When Cd2Sn2AsP3 (space group C2) is calculated with r2SCAN+rVV10, the one-dimensional rms displacement of Cd atoms at 0 K is 0.046 Å, the one-dimensional rms displacement of Sn atoms at 0 K is 0.039 Å, the one-dimensional rms displacement of As atoms at 0 K is 0.043 Å and the one-dimensional rms displacement of P atoms at 0 K is 0.050 Å.
When MnRh2Se4 (space group Fd-3m) is calculated with r2SCAN, the one-dimensional rms displacement of Mn atoms at 0 K is 0.046 Å, the one-dimensional rms displacement of Rh atoms at 0 K is 0.033 Å and the one-dimensional rms displacement of Se atoms at 0 K is 0.038 Å.
We ran r2SCAN on LiErSe2 (space group R-3m) and found that its one-dimensional rms displacement of Li atoms at 0 K is 0.118 Å, its one-dimensional rms displacement of Er atoms at 0 K is 0.035 Å and its one-dimensional rms displacement of Se atoms at 0 K is 0.042 Å.
We ran r2SCAN on Zn3MnSe4 (space group I-42m) and found that its one-dimensional rms displacement of Zn atoms at 0 K is 0.049 Å, its one-dimensional rms displacement of Mn atoms at 0 K is 0.050 Å and its one-dimensional rms displacement of Se atoms at 0 K is 0.043 Å.
We ran r2SCAN on Ba3Pt2ZrO9 (space group P63/mmc) and found that its one-dimensional rms displacement of Ba atoms at 0 K is 0.038 Å, its one-dimensional rms displacement of Pt atoms at 0 K is 0.025 Å, its one-dimensional rms displacement of Zr atoms at 0 K is 0.031 Å and its one-dimensional rms displacement of O atoms at 0 K is 0.059 Å.
When NaMg3Al6Si6O18(BO3)3(OH)4 (space group R3m) is calculated with r2SCAN, the one-dimensional rms displacement of Na atoms at 0 K is 0.072 Å, the one-dimensional rms displacement of Mg atoms at 0 K is 0.049 Å, the one-dimensional rms displacement of Al atoms at 0 K is 0.043 Å, the one-dimensional rms displacement of H atoms at 0 K is 0.148 Å, the one-dimensional rms displacement of Si atoms at 0 K is 0.039 Å and the one-dimensional rms displacement of B atoms at 0 K is 0.050 Å.
We ran r2SCAN+U+rVV10 on FeIrBr6 (space group P-31c) and found that its one-dimensional rms displacement of Fe atoms at 0 K is 0.048 Å, its one-dimensional rms displacement of Ir atoms at 0 K is 0.032 Å and its one-dimensional rms displacement of Br atoms at 0 K is 0.046 Å.
When Ta5GeB2 (space group I4/mcm) is calculated with r2SCAN, the one-dimensional rms displacement of Ta atoms at 0 K is 0.025 Å, the one-dimensional rms displacement of Ge atoms at 0 K is 0.033 Å and the one-dimensional rms displacement of B atoms at 0 K is 0.057 Å.
We ran r2SCAN+U on TiGeMoO6 (space group P-31c) and found that its one-dimensional rms displacement of Ti atoms at 0 K is 0.041 Å, its one-dimensional rms displacement of Ge atoms at 0 K is 0.034 Å, its one-dimensional rms displacement of Mo atoms at 0 K is 0.031 Å and its one-dimensional rms displacement of O atoms at 0 K is 0.052 Å.
We ran r2SCAN on Nd2Be2SiO7 (space group P-421m) and found that its one-dimensional rms displacement of Nd atoms at 0 K is 0.030 Å, its one-dimensional rms displacement of Be atoms at 0 K is 0.058 Å, its one-dimensional rms displacement of Si atoms at 0 K is 0.039 Å and its one-dimensional rms displacement of O atoms at 0 K is 0.053 Å.
We ran r2SCAN on CrTiVSe4 (space group Cm) and found that its one-dimensional rms displacement of Cr atoms at 0 K is 0.043 Å, its one-dimensional rms displacement of Ti atoms at 0 K is 0.046 Å, its one-dimensional rms displacement of V atoms at 0 K is 0.044 Å and its one-dimensional rms displacement of Se atoms at 0 K is 0.040 Å.
When Ag2InGaS4 (space group I-4) is calculated with r2SCAN, the one-dimensional rms displacement of Ag atoms at 0 K is 0.056 Å, the one-dimensional rms displacement of In atoms at 0 K is 0.043 Å, the one-dimensional rms displacement of Ga atoms at 0 K is 0.045 Å and the one-dimensional rms displacement of S atoms at 0 K is 0.054 Å.
We ran r2SCAN on rock-salt LiCl (space group Fm-3m) and found that its one-dimensional rms displacement of Li atoms at 0 K is 0.105 Å and its one-dimensional rms displacement of Cl atoms at 0 K is 0.059 Å.
We ran r2SCAN on Ag3PdSc3O8 (space group C2/m) and found that its one-dimensional rms displacement of Ag atoms at 0 K is 0.046 Å, its one-dimensional rms displacement of Pd atoms at 0 K is 0.031 Å, its one-dimensional rms displacement of Sc atoms at 0 K is 0.043 Å and its one-dimensional rms displacement of O atoms at 0 K is 0.054 Å.
We ran r2SCAN on KO3 (space group I4/mcm) and found that its one-dimensional rms displacement of K atoms at 0 K is 0.066 Å and its one-dimensional rms displacement of O atoms at 0 K is 0.084 Å.
We ran r2SCAN on Ba2AgTaO6 (space group Fm-3m) and found that its one-dimensional rms displacement of Ag atoms at 0 K is 0.031 Å, its one-dimensional rms displacement of Ba atoms at 0 K is 0.036 Å, its one-dimensional rms displacement of Ta atoms at 0 K is 0.027 Å and its one-dimensional rms displacement of O atoms at 0 K is 0.063 Å.
We ran r2SCAN on orthorhombic TiNiSi (space group Pnma) and found that its one-dimensional rms displacement of Ti atoms at 0 K is 0.040 Å, its one-dimensional rms displacement of Ni atoms at 0 K is 0.039 Å and its one-dimensional rms displacement of Si atoms at 0 K is 0.044 Å.
We ran r2SCAN+rVV10 on ZrCl4 (space group P2/c) and found that its one-dimensional rms displacement of Zr atoms at 0 K is 0.046 Å and its one-dimensional rms displacement of Cl atoms at 0 K is 0.066 Å.
When CrSiSe3 (space group R-3) is calculated with r2SCAN+rVV10, the one-dimensional rms displacement of Cr atoms at 0 K is 0.044 Å, the one-dimensional rms displacement of Si atoms at 0 K is 0.048 Å and the one-dimensional rms displacement of Se atoms at 0 K is 0.042 Å.
We ran r2SCAN+rVV10 on Sr3AsP (space group P21/c) and found that its one-dimensional rms displacement of Sr atoms at 0 K is 0.046 Å, its one-dimensional rms displacement of As atoms at 0 K is 0.046 Å and its one-dimensional rms displacement of P atoms at 0 K is 0.055 Å.
We ran r2SCAN on Ca3Sc2(SeO3)6 (space group R-3c) and found that its one-dimensional rms displacement of Ca atoms at 0 K is 0.051 Å, its one-dimensional rms displacement of Sc atoms at 0 K is 0.043 Å, its one-dimensional rms displacement of Se atoms at 0 K is 0.041 Å and its one-dimensional rms displacement of O atoms at 0 K is 0.062 Å.